| Crystal | Symmetry | Method | Result | experiment |
|---|---|---|---|---|
| Sr3Zn2Al9 | Immm | DFT-r2SCAN | heat of formation -0.20 eV/atom | - |
| P21/c Ba3As14(010) on P-4m2 InGaAs2(112) [zincblende (110)] | - | r²SCAN+rVV10 | work of separation 0.57 J/m^2; shortest distance across the interface 2.57 Å; dipole-induced potential shift at the interface -0.44 eV | - |
| HfRhSn | P6̄2m | DFT-r2SCAN | electron occupation of the 5d subshell per hafnium atom 2.9; DOS-weighted average of E − E_F over occupied Hf 5d states -2.97 eV; electron occupation of the 4d subshell per rhodium atom 8.4; DOS-weighted average of E − E_F over occupied Rh 4d states -3.24 eV; electron occupation of the 5s subshell per tin atom 1.3; DOS-weighted average of E − E_F over occupied Sn 5s states -8.75 eV | - |
| BaB2O4 | R3c | DFT-HSE06 | computed band-gap energy 6.61 eV | band gap = 6.2 eV (direct) |